Computed values

According to HSE06, gold(II) sulfate (AuSO$_4$) [Pbca] has an electronic dielectric constant of 3.57, an optical refractive index of 1.89, a refractive index anisotropy (Δn) of 0.293, a below-gap reflectance of 0.095 and an electronic polarizability of 9.52 Å³ per formula unit.